Computed values

crystal	symmetry	system	method	remark	result	measured
Hf-Ni-Pt-Be compound HfNiPtBe3	P213	-	DFT-PBEsol	-	density 11.35 g/cm³; energy above competing phases -70 meV/atom	-
Sc-Pd-Zn-In compound Sc2Pd4ZnIn	C2/m	C2/m configuration	DFT (r2SCAN)	-	density 8.657 g/cm³; mean distance to the nearest neighbour 2.740 Å; lattice constant a 7.925 Å; lattice constant b 13.57 Å; lattice constant c 7.940 Å; β of the conventional cell 110.3 °	-
amorphous 55MgO-38SiO2-7TiO2 (mol%)	-	-	a learned potential	-	density 2.800 g/cm³; number density 81.655 atoms/nm³; mean coordination of the cations 4.568	-
Ta5CN4	Amm2	-	DFT (r2SCAN)	-	density 14.83 g/cm³; energy above competing phases 84 meV/atom; cohesive energy 7.76 eV/atom; states at Fermi level 0.40 per eV per atom	-
SO2	Aea2	-	r²SCAN+rVV10	-	density 2.09 g/cm³; energy above competing phases -32 meV/atom; cohesive energy 3.99 eV/atom	SO2 (phase not stated): density 1.9 g/cm³
amorphous 27.4Bi2O3-47.1PbO-25.5BaO (mol%)	-	-	r²SCAN+rVV10	a learned potential made the glass	density 7.46 g/cm³	-
Al4GeSb2Te	I-42m	-	r²SCAN+rVV10	-	density 4.11 g/cm³; energy above competing phases 5 meV/atom; cohesive energy 3.63 eV/atom	-
Y4AuTe3 (yttrium gold telluride)	Pm-3m	-	r²SCAN+rVV10	-	density 6.86 g/cm³; energy above competing phases 110 meV/atom; cohesive energy 4.90 eV/atom; states at Fermi level 0.80 per eV per atom	-
amorphous Si90P10 oxide	-	-	r²SCAN+rVV10	a learned potential made the glass	density 2.302 g/cm³; Young's modulus 71.243 GPa; mean coordination of the cations 4.020; mean bond length 1.613 Å; formation energy -2.891 eV/atom	-
Zn3Ta2O8 (zinc tantalum oxide)	C2/c	-	DFT-PBEsol	-	density 7.17 g/cm³; energy above competing phases 1 meV/atom	-
Fe8Ga2Si (iron gallium silicide)	C2/m	-	DFT (r2SCAN)	-	density 7.68 g/cm³; energy above competing phases 45 meV/atom; cohesive energy 4.45 eV/atom; states at Fermi level 0.55 per eV per atom	-
CuHfVO5 (copper hafnium vanadium oxide)	Cmc21	-	DFT (r2SCAN)	-	density 6.42 g/cm³; energy above competing phases 126 meV/atom; cohesive energy 6.15 eV/atom	-